Simulation summary

Task: estimate the r2SCAN result for AuRhTeO6 (P-31c, No. 163).
Answer: m_e* (DOS) 5.0 m₀, N_c at 300 K 2.8e+20 cm⁻³, splitting between the lowest CB and the next like-spin CB 0.04 eV, effective mass of a hole (m*_h) 1.4 m₀, valence-band density-of-states effective mass 3.7 m₀ and effective valence band density of states (300 K) 1.8e+20 cm⁻³

Q: What does r2SCAN give for Ba3SnS4 (Pmm2) (remark: signs depend on the cell's orientation)?
A: The second-harmonic generation coefficient d31 is -155 pm/V, the second-harmonic generation coefficient d33 is -22.5 pm/V and the second-harmonic generation coefficient d32 is -0.07 pm/V.

Q: What does r2SCAN give for the Nb_Zr–Cl_O complex in monoclinic ZrO2 (P21/c, No. 14) (remark: the host may rearrange around Cl_O(+3))?
A: The binding energy E_b (Cl_O^3+ + Nb_Zr^+ -> (Cl_O-Nb_Zr)^4+, > 0 is attractive) is -0.47 eV.

Task: estimate the r2SCAN with spin–orbit coupling result for CaCu2Si2 (I4/mmm, No. 139) (remark: The undoped crystal's own electrons and holes change the coefficient by 10 μV/K or more up to 10²¹ per cm³ at 300 K, up to 10²¹ at 600 K and up to 10²¹ at 900 K, and the second set's often at heavier doping and lower temperature too. Those values hang on the overlap, and on giving electrons and holes the same relaxation time. r2SCAN can close a real gap).
Answer: σ_aa/τ at zero doping and T = 300 K 630 ×10¹⁸ per Ω m s, σ_aa/τ at zero doping and T = 600 K 630 ×10¹⁸ per Ω m s, σ_aa/τ at zero doping and T = 900 K 630 ×10¹⁸ per Ω m s, intrinsic electrical conductivity in the c direction divided by the relaxation time at 300 K 890 ×10¹⁸ per Ω m s, intrinsic electrical conductivity in the c direction divided by the relaxation time at 600 K 880 ×10¹⁸ per Ω m s and intrinsic electrical conductivity in the c direction divided by the relaxation time at 900 K 880 ×10¹⁸ per Ω m s

Task: estimate the PBEsol result for the (100) surface of rammelsbergite (NiAs2) (Pnnm) (11.8 Å film).
Answer: near-Fermi-level density of states (DOS, window half-width ≈ 0.2 eV) 0.334 states/eV per atom

Q: What does r2SCAN+rVV10 give for CmHBr2 (P63/mmc, No. 194) (at a temperature of 600 K)?
A: The κ-weighted median phonon group velocity for transport along the least conductive direction is 1.0 km s⁻¹ and the median heat-carrier lifetime in the least thermally conductive direction is 26 ps.

Q: What does r2SCAN+rVV10 give for PrYbSe3 (Cmcm)?
A: The reflectivity (450 nm) is 24 %, the reflectivity (550 nm) is 23 %, the reflectivity (633 nm) is 22 % and the reflectivity (650 nm) is 22 %.

Q: What does r2SCAN give for Ba3Ga2Al3 (P63/mmc, No. 194)?
A: The superconducting pairing gap is 0.29 meV, the relative variation of the superconducting energy gap Δ is 22 %, the London magnetic penetration depth is 93 nm, the SC coherence length (ξ) is 180 nm, the electronic heat capacity coefficient renormalised by electron-phonon coupling is 15 mJ/(K² mol of formula units) and the spin-summed Fermi-level DOS is 0.49 per eV per atom.

Task: estimate the r2SCAN result for ScRuCuIn (Pmmm, No. 47).
Answer: perceptual lightness L* 75, CIE a* 0.00, CIE b* 2 and chroma in the CIE L*a*b* colour space 2

Task: estimate the r2SCAN result for WAl6 (Cmcm, No. 63).
Answer: imaginary part of the interband dielectric function at 0.5 eV 33, imaginary part of the interband dielectric function at 0.75 eV 31, imaginary part of the interband dielectric function at 1 eV 29, imaginary part of the interband dielectric function at 1.25 eV 20, imaginary part of the interband dielectric function at 1.5 eV 19 and imaginary part of the interband dielectric function at 2 eV 27

Q: What does PBEsol give for FeZnPb2O6 (R3, No. 146) (uniaxial ε_[0001] = +3%, ε_⊥ = 0)?
A: The magnetic moment per atom is 0.4 μ_B/atom.

Task: estimate the r2SCAN+rVV10 result for C7H3CdNO4 (P21/c, No. 14).
Answer: theoretical energy band gap 3.4 eV

Q: What does r2SCAN give for ruthenium-99 Mössbauer spectra of Y2Ru2Zn2C (C2/m, No. 12)?
A: The isomer shift at Ru nuclei with respect to a metallic Ru absorber is -0.06 mm/s, the eQV_zz(Ru) is -0.21 mm/s, the principal component of the electric field gradient at the ruthenium site is -2.66 ×10²¹ V/m² and the EFG asymmetry (Ru) is 0.82.

Q: What does HSE06 give for the Zn_S defect in MgZn3S4 (I-42m, No. 121)?
A: The (+/2+) double donor level above the valence band is 2.03 eV, the (+/2+) double donor level below the conduction band is 1.59 eV, the (0/+) donor level above the valence band is 2.15 eV, the (0/+) donor level below the conduction band is 1.47 eV, the (−/0) acceptor level above the valence band is 3.19 eV and the (−/0) acceptor level below the conduction band is 0.43 eV.

Q: What does r2SCAN give for the neutral V_O defect in La2SnO5 (Pnma, No. 62)?
A: The ΔM_tot per vacancy is 0.00 μB.

Task: estimate the r2SCAN shifted to the HSE06 gap result for Ho3Au3Sb4 (I-43d).
Answer: linear absorption coefficient (direct transitions, 589 nm) 76 per μm and photovoltaic efficiency limit of a 0.5 μm film from direct optical transitions 23.1 %

Q: What does HSE06 with spin–orbit coupling give for electrons in A-type Y2O3 (P-3m1)?
A: The maximum PF/τ at 300 K with a Seebeck coefficient of at least 100 μV/K in magnitude is 7.1 ×10¹⁰ W/(m K² s).

Q: What does HSE06 with spin–orbit coupling give for holes in Mg2TiSnO6 (R3, No. 146)?
A: The thermopower S with 1e+18 carriers/cm³ at 300 K is 799 uV/K, the thermopower S with 1e+19 carriers/cm³ at 300 K is 601 uV/K, the thermopower S with 1e+20 carriers/cm³ at 300 K is 403 uV/K and the thermopower S with 1e+21 carriers/cm³ at 300 K is 211 uV/K.

Q: What does r2SCAN+rVV10 with HSE06 band edges give for Sn vacancy in chalcopyrite MgSnAs2 (I-42d) (remark: further charges may be stable)?
A: The zero-phonon energy for electron capture at a centre of charge +1 is 1.00 eV, the reorganisation energy λ for electron capture by a centre of charge +1 is 0.34 eV, the emission peak energy for radiative electron capture in charge state +1 is 0.65 eV and the emission linewidth at 300 K for electron capture by the +1 charge state is 0.32 eV.

Task: estimate the r2SCAN result for Sr2HfO4 (P42/ncm, No. 138) (at a temperature of 300 K).
Answer: intragranular κ_lat along the a axis (grain size 100 nm) 2.3 W/(m·K), κ_L ∥ b (within one 100 nm grain) 2.3 W/(m·K) and κ_L ∥ c (within one 100 nm grain) 1.4 W/(m·K)

Q: What does r2SCAN give for a (0 1 1)-oriented surface of monoclinic MoO2 (P21/c, No. 14)?
A: The surface formation energy is 1.6 J/m2.

Task: estimate the r2SCAN result for Sc5PtAl4 (P4/mmm, No. 123).
Answer: mean Bader charge on scandium atoms 1.37 e, mean Bader charge on platinum atoms -2.05 e and mean Bader charge on aluminum atoms -1.20 e

Q: What does r2SCAN give for LaMn2Au4 (I4/mmm)?
A: The maximum local magnetic moment is 4.20 μB, the μ_0M is 0.00 T, the unsigned degree of spin polarisation at E_F is 0.00 % and the energy gain of the FM state over the most stable alternative spin configuration is -159 meV per magnetic atom.

Q: What does RS-DDH give for BeGa2Te4 (I-4, No. 82) (+2% equibiaxial strain in (001), other strain components zero)?
A: The theoretical direct gap E_g,dir is 1.711 eV.